HSE12s run on Ba2Ca3Ag2 (No. 12) finished: density of states within about 0.2 eV of the Fermi energy = 0.763 states/eV per atom
r2SCAN+rVV10 run on TiSi2(010) [Cmcm] on a hexagonal InN(10-10) substrate (remark: this method failed a lab check: work of separation) finished: work of separation W_sep = 2.68 J/m2
r2SCAN run on ScInGaN3 (No. 156) finished: softest optical mode frequency at q = 0 (negative if unstable) = 113.0 1/cm, Tr(κ_L)/3 at 300 K = 6.194 W m-1 K-1, lattice thermal conductivity perpendicular to the c axis at 300 K = 6.440 W m-1 K-1, κ_L,c(300 K) = 5.700 W m-1 K-1, average lattice thermal conductivity of the isotopically pure crystal at 300 K = 6.205 W m-1 K-1
HSE06 run on BaAl2Sb2O7 (R32) finished: ion-clamped dielectric constant = 3.14, index of refraction = 1.77, linear birefringence = 0.107, below-gap reflectance = 0.078, electronic polarizability = 20.6 Å³ per formula unit
vdW-DF-cx run on Li2YLuSeS3 (Pm) finished: calculated direct band gap = 1.703 eV
r2SCAN+U shifted to the HSE06 gap run on ZnNiTcO4 (No. 1) finished: photon energy at which the direct absorption coefficient reaches 1 μm⁻¹ = 2.83 eV, calculated absorption edge offset above E_g = 0.06 eV, photon energy at which the direct absorption coefficient reaches 10 μm⁻¹ = 3.24 eV, direct-transition absorption coefficient α(589 nm) = 0.00 per μm, ideal solar cell efficiency for a 0.5 μm thick absorber with direct absorption only = 6.4 %
r2SCAN run on Hf2Pd9Ag (No. 123) finished: interband part of Im ε(ω) at a photon energy of 3 eV = 16, interband part of Im ε(ω) at a photon energy of 5 eV = 7.7
r2SCAN run on Nb2RuPdSn2 (I-42d) finished: convex hull distance ΔE_hull = 2 meV atom⁻¹, cohesive energy (E_coh) = 5.34 eV/atom, theoretical density = 8.80 g cm⁻³, ΔH_f (incl. SOC) = -0.374 eV/atom